Simulation summary

| crystal | symmetry | theory | incompressibility [GPa] |
|---|---|---|---|
| Ti2CuAu | P4mm, #99 | DFT (r2SCAN) | 152 |
| HfAuAl | P-6m2, #187 | PET-OMat-S (machine-learned potential) | 127 |
| Zr2IrAl3 | R-3m | DFT (r2SCAN) | 155 |
| Rb2VF4 | I4/mmm, #139 | MACE-MPA-0+D3(BJ) (machine-learned potential) | 40 |